Calculated properties

Q: What does r2SCAN give for Mg14FeBi (P-6m2)?
A: The energy above hull is 106 meV/atom, the cohesive energy is 1.88 eV/atom, the states at Fermi level is 0.42 per eV per atom, the unenhanced Sommerfeld coefficient is 15.8 mJ/(mol K²), the density is 2.84 g/cm³ and the formation energy with spin-orbit coupling is 0.061 eV/atom.

Q: What does r2SCAN give for TiPdZn6 (Amm2, no. 38)?
A: The energy above hull is 80 meV/atom, the cohesive energy is 2.43 eV/atom, the states at Fermi level is 0.33 per eV per atom, the unenhanced Sommerfeld coefficient is 6.32 mJ/(mol K²) and the density is 7.92 g/cm³.

Task: estimate the r2SCAN result for Ba3AgBiO6 (R-3c, no. 167).
Answer: vibrational entropy (50 K) 47 J/(mol K), vibrational entropy (100 K) 124 J/(mol K), vibrational entropy (200 K) 251 J/(mol K), vibrational entropy (298 K) 342 J/(mol K), vibrational entropy (600 K) 520 J/(mol K) and vibrational entropy (1000 K) 658 J/(mol K)

Task: estimate the r2SCAN result for CaAgGa (Pnma).
Answer: energy above hull 37 meV/atom, cohesive energy 3.02 eV/atom, states at Fermi level 0.44 per eV per atom, unenhanced Sommerfeld coefficient 3.09 mJ/(mol K²) and density 5.51 g/cm³

Q: What does PBEsol+DMFT give for TaTi (Pm-3m, no. 221) (periodic 1/1 multilayer)?
A: The electronic heat capacity coefficient γ is 12.066 mJ/(mol K²).

Q: What does PBEsol+DMFT give for RuIr3Co (C2/m, no. 12)?
A: The electronic heat capacity coefficient γ is 24.035 mJ/(mol K²).

Task: estimate the r2SCAN result for CuAl (Pmma, no. 51).
Answer: energy above hull 36 meV/atom, cohesive energy 3.94 eV/atom, states at Fermi level 0.17 per eV per atom, unenhanced Sommerfeld coefficient 0.82 mJ/(mol K²) and density 5.79 g/cm³
Experimentally, CuAl (body-centered orthorhombic) has a density of 5.13 g/cm³.

Task: estimate the r2SCAN result for Ca3ZnSn2 (Pnma, no. 62).
Answer: energy above hull 33 meV/atom, cohesive energy 3.02 eV/atom, states at Fermi level 0.40 per eV per atom, unenhanced Sommerfeld coefficient 5.64 mJ/(mol K²), density 4.03 g/cm³ and formation energy with spin-orbit coupling -0.647 eV/atom